## GdTlW2O8 in C2/c
PBE+U results
unit cell volume: 686.9 Å³
number of formula units Z: 4
volume per atom: 14.31 Å³

## AgSCO₃F₃ in R3̄, no. 148
r2SCAN+D3(BJ) results
volume of the conventional unit cell (hexagonal axes): 763.1 Å³
number of atoms in the cell: 54
volume per atom: 14.13 Å³